Calculations on triclinic V2NiSe4 in No. 2 with r2SCAN yield a cell volume (7 atoms) of 120.4 Å³.
Calculations on monoclinic AlGaNP in No. 6 with PET-OMat-S (machine-learned potential) yield a cell volume (8 atoms) of 125.6 Å³.
Calculations on La3CuO5 in P3m1 with r2SCAN yield a cell volume of 1243 Å³, a number of atoms in the cell of 72 and a volume per atom of 17.27 Å³.
With SevenNet-l3i5 (machine-learned potential), we obtain for LuBiO2 in R-3m a cell volume (hexagonal axes) of 209.3 Å³, a number of atoms in the cell of 12 and a volume per atom of 17.44 Å³.
Calculations on monoclinic Ga8Pt3U3 in No. 12 with r2SCAN yield a cell volume (28 atoms) of 517.4 Å³ and a volume per atom of 18.48 Å³.
Calculations on monoclinic NbOI2 in No. 5 with PBE+D3(BJ) yield a cell volume (Z = 4) of 427.0 Å³.
Calculations on tetragonal Au4In2SbP in No. 139 with AM05 yield a cell volume of 339.1 Å³, a number of atoms in the cell of 16 and a volume per atom of 21.19 Å³.
With r2SCAN, we obtain for trigonal Zn3BeTe4 in No. 156 a cell volume of 214.9 Å³ and a number of formula units Z of 1.
With r2SCAN, we obtain for tetragonal Hf3S in No. 82 a cell volume (Z = 8) of 599.5 Å³.
Calculations on cubic InPdPtSc in No. 216 with MACE-MPA-0 (machine-learned potential) yield a cell volume (16 atoms) of 286.7 Å³.
Calculations on monoclinic GaSb3SeTe5 in No. 6 with r2SCAN+D3(BJ) yield a cell volume of 307.2 Å³ and a number of atoms in the cell of 10.
Calculations on orthorhombic Sn2Cu4Hf4Si2As3P in No. 42 with r2SCAN yield a cell volume of 1071 Å³ and a number of formula units Z of 4.
With r2SCAN+rVV10, we obtain for HfGe2O6 in C2/c a cell volume of 499.7 Å³ and a number of atoms in the cell of 36.
With rev-vdW-DF2, we obtain for Ba3Tb2P4S16 in Pbcn a cell volume of 2462 Å³, a number of formula units Z of 4 and a volume per atom of 24.62 Å³.
Calculations on tetragonal GeTe2 in No. 92 with r2SCAN yield a cell volume (12 atoms) of 421.7 Å³.
With r2SCAN, we obtain for Au2InBi in R-3m a cell volume (hexagonal axes) of 287.9 Å³, a number of atoms in the cell of 12 and a volume per atom of 23.99 Å³.
Calculations on Ta4Si3Ge in Pmmm with PET-OMAD-S (machine-learned potential) yield a cell volume of 125.3 Å³ and a number of formula units Z of 1.
Calculations on rhombohedral Al16Ga15Ge2As31 in No. 160 with r2SCANh yield a cell volume (hexagonal axes, Z = 3) of 4381 Å³.
With HSE06, we obtain for rhombohedral SnCdK2Cl6 in No. 148 a cell volume (hexagonal axes) of 900.4 Å³ and a number of atoms in the cell of 30.
With TM, we obtain for hexagonal Pt3Cr in No. 194 a cell volume of 115.7 Å³ and a number of formula units Z of 2.
Calculations on GaAlS3 in Cc with HSE06 yield a cell volume (20 atoms) of 444.2 Å³ and a volume per atom of 22.21 Å³.
Calculations on Pd2InAs in Pmn21 with LDA yield a cell volume (Z = 2) of 136.2 Å³ and a volume per atom of 17.02 Å³.
Calculations on monoclinic TiFe2I6 in No. 12 with r2SCAN+U+rVV10 yield a cell volume of 595.1 Å³ and a number of atoms in the cell of 18.
Calculations on orthorhombic Ba4P in No. 43 with r2SCAN yield a cell volume of 2202 Å³, a number of formula units Z of 8 and a volume per atom of 55.04 Å³.